r2SCAN meta-GGA gives Cs4P2Se6·4H2O (space group Pnnm) an electron effective mass along [001] of 0.41 mₑ, an electron effective mass along the b axis of 0.61 mₑ and an effective electron mass in the a direction of 2.4 mₑ.
r2SCAN+rVV10 predicts that C22H24S2 (space group P-1) has an electron effective mass m_e* at 13° from a of 4.5 mₑ, an effective mass of electrons (14° from the normal to the a–c plane) of 10 mₑ and an electron effective mass along a direction 7° from the reciprocal axis c* of 39 mₑ.